[r2SCAN+D4] alpha-BrNTi (No. 59): shear modulus = 32 GPa, E-modulus = 78 GPa
[r2SCAN] SnTi4Zn (No. 59): density of states at the Fermi energy = 0.39 per eV per atom
[HSE06 + spin-orbit coupling] Hf2O9P2 (No. 64), negative charge carriers (e⁻): maximum power factor divided by relaxation time at 300 K = 19 ×10¹⁰ W/(m K² s), maximum power factor divided by relaxation time at 600 K = 28 ×10¹⁰ W/(m K² s), maximum power factor divided by relaxation time at 900 K = 28 ×10¹⁰ W/(m K² s)
[r2SCAN] Nb5VIr2 (P-4m2): incompressibility = 235 GPa
[r2SCAN + spin-orbit coupling] ordered Hg0.5Cd0.5O (No. 166), negative charge carriers (e⁻) (remark: The undoped crystal's own electrons and holes change the coefficient by 10 μV/K or more up to 10¹⁸ per cm³ at 900 K, and the second set's often at heavier doping and lower temperature too. Those values hang on the gap, and on giving electrons and holes the same relaxation time. r2SCAN usually makes a gap too narrow. HSE06 gives these bands a gap of 1.96 eV): maximum power factor divided by relaxation time at 300 K = 2.6 ×10¹⁰ W/(m K² s), maximum power factor divided by relaxation time at 600 K = 7.2 ×10¹⁰ W/(m K² s), maximum power factor divided by relaxation time at 900 K = 13 ×10¹⁰ W/(m K² s)
[r2SCAN] CHf2Sb (No. 166), substitutional P impurity at the C site, 1 out of 7: a = 3.510 Å, lattice parameter c = 20.33 Å, average distance from the dopant site to its 6 nearest neighbors = 2.530 Å, relative change in mean atomic volume = 2.745 %
[r2SCAN+rVV10] dehydroxylated pyrophyllite (Al2O11Si4) (No. 2): stiffness coefficient c45 = 2.6 GPa, stiffness coefficient c46 = 0.5 GPa, stiffness coefficient c56 = 0.3 GPa
[HSE06] Br4Cl2Cs2Zr (No. 12): calculated smallest direct gap = 4.00 eV, calculated band gap with SOC = 3.94 eV
[r2SCAN+rVV10] amorphous Al93Ti7 oxide (remark: a learned potential made the glass): volumetric mass density = 3.228 g/cm^3, E-modulus = 157.801 GPa, average cation coordination number = 4.664, average distance between bonded atoms = 1.822 Å, formation energy relative to the pure elements = -3.228 eV/atom
[r2SCAN] Ca2In3MgRh2 (No. 8) (remark: metallic, and in good metals electrons carry most of the heat): Pugh ratio (K/G) = 2.26, vl = 4.06 km s⁻¹, shear-wave speed cs = 2.15 km s⁻¹, Debye velocity = 2.40 km s⁻¹, θ_Debye = 254 K, minimal lattice thermal conductivity (k_min) = 0.59 W/m-K
[r2SCAN] Ag2GeInSr (No. 44): magnitude of e²qQ/h at the In site = 90.8 MHz, highest zero-field quadrupole resonance frequency of the In nuclei = 14.8 MHz, Vzz at the Ge nucleus = 3.69 ×10²¹ V/m², EFG asymmetry parameter η at the Ge site = 0.20, magnitude of e²qQ/h at the Ge site = 17.5 MHz, highest zero-field quadrupole resonance frequency of the Ge nuclei = 2.91 MHz
[r2SCAN+rVV10 with HSE06 band edges] Ba3P2O8(0001) deposited on rhombohedral alumina(0001): VBO (Ba3P2O8 relative to Al2O3) = 0.14 eV, CBO (Ba3P2O8 relative to Al2O3) = -1.00 eV